Calculations on TiVN (P4/mmm) (on the lattice of TiTaN) with SCAN+rVV10 yield a computed band gap of 0.0 eV.